1. tetragonal thallium monosulfide in No. 140: r2SCAN conductivity with 10¹⁹ electrons per cm³ at 300 K by AMSET 201 S/cm